Simulation summary

r2SCAN+rVV10 gives Ba5LaS6 [C2/m] a daylight through a 10 nm film of 96 %, a width of hyperbolic range of 0.00 eV and a mean interband ε2 from 800 to 2500 nm of 0.35.
r2SCAN+SOC gives Au4In7Sb [P-43m] a volume of 24 Å³ per atom.
r2SCAN gives PtTe on BP(001) an interface energy of 0.39 J/m².
r2SCAN and r2SCAN+rVV10 gives C2H4N8O2Zn [C2/c] a static dielectric constant of 5.
r2SCAN+rVV10 gives the F-43m NiMnSb(111)/P6_3/mmc ruthenium(0001) interface a work of separation of 3.57 J/m², a shortest distance across of 2.31 Å and a contact potential of -1.19 eV.
r2SCAN predicts that Sc2CoIn [P4/mmm] has a resistivity times mean free path along worst axis of 28.9 ×10⁻¹⁶ Ω m² and a spin polarisation of current of 39 %.
PBEsol gives Hf5ZrO6 [P-6] (under +3% shear between [1-100] and [0001]) a lowest optical phonon at the zone centre (negative if imaginary) of 129.2 cm⁻¹.
r2SCAN+rVV10 predicts that C28H18Cl6 [P-1] has an energy above hull of 193 meV/atom, a cohesive energy of 5.14 eV/atom and a density of 1.59 g/cm³.
DD-RSH-CAM predicts that Zn on Sc's site in ZnSc2S4 [Fd-3m] (remark: further charges may be stable) has a transition level above valence band (+1/-1) of 0.32 eV and a transition level below conduction band (+1/-1) of 1.71 eV.
r2SCAN gives Y2Mg2Ru [I4/mmm] a resistivity times mean free path along worst axis of 20.1 ×10⁻¹⁶ Ω m².
r2SCAN+rVV10 with HSE06 band edges gives P63/mmc WS2(0001) on F-43m InAs(110), fit 2 a valence offset (film less substrate) of -0.295 eV and a conduction offset (film less substrate) of 0.918 eV.
PBEsol+DMFT predicts that CaRhCoP2 [I-4m2] has a largest lasting moment of a d shell in the paramagnet of 0.460 μB, a largest instantaneous moment of a d shell of 1.428 μB and a mass enhancement of the quasiparticles of 1.609.